r2SCAN gives Y₁₅Si₉C (P6₃mc) a bulk modulus under hydrostatic loading of 71.2 GPa.
r2SCAN+U gives Cr₂PdAg₂O₆ (C2/m) a bulk modulus B of 123 GPa.
PET-OMAD-S (machine-learned potential) predicts that AgAu₅ (Cmmm) (uniaxial strain ∥ [010]: +0.5%) has a lowest ω_opt(Γ) (< 0 if imaginary) of 66.99 cm^-1.
PBEsol predicts that PbCuNd (P6₃/mmc) (remark: not the ground state) has a spin polarisation near the Fermi level of 79.95 % and a maximum spin magnetic moment on a single atom of 3.107 μ_B.
r2SCAN predicts that Zn₂Mg₃Ba (C2/m) has an elastic stiffness C11 of 45.7 GPa, an elastic stiffness C12 of 29.3 GPa, an elastic stiffness C13 of 27.7 GPa, an elastic stiffness C22 of 55.5 GPa, an elastic stiffness C23 of 21.4 GPa and an elastic stiffness C33 of 54.7 GPa.
r2SCAN shifted to the HSE06 gap predicts that FrAsP₂O₈ (P3̄) has a long-wavelength index of refraction of 1.65, a high-frequency dielectric constant of 2.74, a 589 nm refractive index of 1.67, a long-wavelength birefringence of 0.037, a Δn(589 nm) of 0.042 and an Abbe coefficient of 56.
SevenNet-0 (machine-learned potential) gives CaMgLaWO6 (Cm) a bulk modulus B of 115 GPa.
r2SCAN predicts that NbMgLaCaO₆ (Cm) (remark: signs depend on the cell's orientation) has a Pockels coefficient r62 of -9.08 pm/V, a Pockels coefficient r42 of -3.86 pm/V, a Pockels coefficient r21 of -3.13 pm/V, a Pockels coefficient r33 of 3.10 pm/V, a Pockels coefficient r23 of -2.86 pm/V and a Pockels coefficient r51 of -2.81 pm/V.
r2SCAN gives In₂Te₂Se (I4₁md) a Kurtz–Perry effective second-harmonic generation coefficient dKP of 10.9 pm/V, a d_max for E(2ω) ∥ E(ω) of 15.6 pm/V and a nonlinear optical Miller delta δM of 0.087 pm/V.
r2SCAN and r2SCAN+rVV10 gives Al₂MgTe₄ (I4̄2m) (remark: signs depend on the cell's orientation) an ionic Pockels coefficient r63 of 0.05 pm/V and an ionic Pockels coefficient r41 of -0.28 pm/V.
r2SCAN predicts that Ru₃Zr₅ (P4/mmm) (uniaxial strain ∥ [110]: -1.5%) (remark: without LO-TO splitting) has a maximum zone-center phonon frequency (no LO-TO splitting) of 251 cm^-1.
r2SCANh predicts that Ga₂InN₃ (Cmc2₁) (remark: without LO-TO splitting) has a maximum zone-center phonon frequency (no LO-TO splitting) of 683 cm^-1.
r2SCAN gives Cr₂Ag₂SiS₆ (C2/m) a bulk modulus divided by modulus of rigidity of 2.47, a longitudinal elastic wave velocity (vl) of 4.18 km/s, a transverse elastic wave velocity vt of 2.14 km/s, a mean sound velocity vm of 2.40 km/s, a T_Debye of 263 K and a minimal lattice thermal conductivity (k_min) of 0.64 W/(m·K).
r2SCAN+U gives FeLuRbO₃ (Cmcm) a CBM effective mass of 0.57 m0.
r2SCAN predicts that Nb6C (P-1) has a formation energy of -0.2 eV/atom.
r2SCAN gives SnZnIrSr (R3m) a bulk modulus B of 69 GPa.
PBEsol+DMFT predicts that TaHfVS₆ (R3) has a largest local d moment surviving at long times in the paramagnet of 1.707 μ_B, a largest equal-time local magnetic moment of any d shell of 2.254 μ_B and a quasiparticle mass enhancement of 2.952.
r2SCAN+rVV10 gives In₂CdGeAs₄ (I4̄2m) a bulk modulus B of 62 GPa.
r2SCAN predicts that Ir₂TiHfAs₂ (Pm) has an average Hf Bader charge of 1.79 e, an average Ti Bader charge of 1.54 e, an average Ir Bader charge of -1.31 e and an average As Bader charge of -0.36 e.
HSE06 gives CdZn₃Mg₂S₂Se₄ (P1) (-3% isotropic strain within the (100) plane) a lowest ω_opt(Γ) (< 0 if imaginary) of 50.87 cm^-1.
r2SCAN+U gives Ni₂HgK₃F₉ (P3̄m1) a magnetic moment per atom of 0.0 μB per atom.
r2SCAN predicts that Y4O4S3 (Amm2) has a maximum Pockels coefficient r_max of 2.79 pm/V, a largest EO figure of merit n³r of 52.3 pm/V and a largest electro-optic n³r normalised to the permittivity along the field of 4.80 pm/V.
vdW-DF-cx gives alpha-GeSe (-1.5% isotropic strain within the (001) plane) a strain-induced change in total energy of 1.355 meV/atom and a mean in-plane normal stress in the tension-positive convention of -0.768 GPa.
HSEsol predicts that the (001) surface plane of ScSeS (C2/m) (15.1 Å thick layer) has a computed band gap of 1.5 eV.
r2SCAN+SOC predicts that Ta₂BaTl₂O₇ (I4/mmm) has a valence-band spin-splitting energy of 0.00 meV, a spin-splitting parameter α of the valence band of 0.00 eV Å, a conduction-band spin splitting of 0.00 meV and a conduction band spin splitting parameter αc of 0.00 eV Å.
r2SCAN+SOC gives p-type conduction in TiPb₃O₅ (P2₁) a highest power factor normalised by the relaxation time at 300 K of 4.5 ×10¹⁰ W/(m K² s), a highest power factor normalised by the relaxation time at 600 K of 10 ×10¹⁰ W/(m K² s) and a highest power factor normalised by the relaxation time at 900 K of 13 ×10¹⁰ W/(m K² s).
r2SCAN+rVV10 gives Pm-3m TiRe(110) on Fm-3m Rh(110) a work per unit area to separate the interface into two free surfaces of 5.34 J m-2, a shortest film–substrate distance of 2.42 Å and a contact potential difference Φ(TiRe) − Φ(Rh) of 0.23 eV.
r2SCAN+rVV10 gives AlCuSeS (Cc) a formation energy of -0.9 eV/atom.
r2SCAN+rVV10 with HSE06 band edges gives Po vacancy in RbSb2Po4 (P-1) (site 2i at 0.38 0.62 0.1, in the growth that favours it most) (remark: further charges may be stable; From another starting structure this defect rearranged the whole cell, so a lower form exists, its energies are upper limits, and its levels may be wrong) an E_form (EF at midgap) of 0.68 eV.
r2SCAN gives La3Mg2Pt3 (P63/mcm) a worst-axis resistivity scaling figure of merit ρ0 × λ of 26.7 ×10⁻¹⁶ Ω m².
r2SCAN gives Pd₃EuBa₄O₁₂ (C2/m) an average Bader volume of Ba of 23.2 Å3, an average Bader volume of Eu of 13.7 Å3, an average Bader volume of Pd of 10.7 Å3 and an average Bader volume of O of 13.3 Å3.
r2SCAN predicts that IrRh₃Ni (P1̄) has an ωp of 5.11 eV, an RMS Fermi velocity of 3.26 ×10⁵ m/s, a product of resistivity and mean free path of 6.88 ×10⁻¹⁶ Ω m², an ωp,min of 4.88 eV, a maximum plasma energy ħω_p of 5.39 eV and a resistivity × MFP along the best axis of 6.40 ×10⁻¹⁶ Ω m².